DFT results

rev-vdW-DF2 run on ordered SnZnTe1.75Se0.25 (Cm) (remark: doubtful: the k-mesh, or the interpolation on it, may be too coarse) finished: reflectance at 589 nm = 54.57 %, refractive index at 589 nm = 3.411, extinction coefficient at 589 nm = 3.252
LDA run on Hf2VIn (P4/mmm) finished: reflectance at 589 nm = 54.23 %, refractive index at 589 nm = 4.452, extinction coefficient at 589 nm = 3.030, refractive index at 193 nm = 1.155, extinction coefficient at 193 nm = 2.040